Computed values

[r2SCAN with HSE06 band edges] SrSnV2O8 in C2/c, silicon substitutional on vanadium (Si_V): transition level below conduction band (+1/0) = 4.49 eV, transition level above valence band (0/-1) = 1.68 eV, transition level below conduction band (0/-1) = 3.18 eV
[r2SCAN with HSE06 band edges] La2MgTiO6 in P21/c, Mn on Mg's site (remark: further charges may be stable): transition level below conduction band (+5/+2) = 4.80 eV, transition level above valence band (+2/+1) = 2.80 eV, transition level below conduction band (+2/+1) = 2.14 eV, transition level above valence band (+1/0) = 3.09 eV, transition level below conduction band (+1/0) = 1.85 eV
[r2SCAN with HSE06 band edges] Cd5OS4 in I-4m2, S on O's site (remark: Its formation energy is below zero at every Fermi level, so either the crystal takes up this defect in bulk, or a competing phase that would limit it isn't listed): transition level below conduction band (+1/0) = 1.59 eV
[HSE06] 8H-ZnS, chlorine substitutional on sulfur (ClS), on the 2b lattice site, (x, y, z) = (1/3, 2/3, 0.84): transition level below conduction band (+1/0) = 0.04 eV [lab value: ZnS (phase not stated): defect level below the conduction band 100 meV (for Cl, donor, anion site)]
[r2SCAN with HSE06 band edges] WSb2O6 in P-1, nitrogen substitutional on oxygen (NO), Wyck. 2i, x/a = 0.02, y/b = 0.74, z/c = 0.94: transition level below conduction band (+3/+2) = 2.08 eV
[r2SCAN with HSE06 band edges] RbNbO3 in P4mm, hydrogen interstitial defect (H_i): transition level below conduction band (+1/0) = 0.01 eV
[r2SCAN with HSE06 band edges] chalcopyrite ZnSnN2, antimony substitutional on tin (SbSn) (remark: further charges may be stable): transition level below conduction band (+1/0) = 0.01 eV
[r2SCAN with HSE06 band edges] Zn3InGaO6 in R3m, iron substitutional on zinc (FeZn), 3a (0, 0, 0.12) (remark: further charges may be stable): transition level below conduction band (+2/+1) = 2.51 eV
[r2SCAN with HSE06 band edges] Ca2ZrTiSi2O10 in P-1, nitrogen substitutional on oxygen (NO), Wyck. 2i, x/a = 0.39, y/b = 0.24, z/c = 0.57: transition level below conduction band (+3/+2) = 4.59 eV, transition level above valence band (+2/+1) = 1.93 eV, transition level below conduction band (+2/+1) = 3.09 eV, transition level above valence band (+1/-1) = 2.18 eV, transition level below conduction band (+1/-1) = 2.83 eV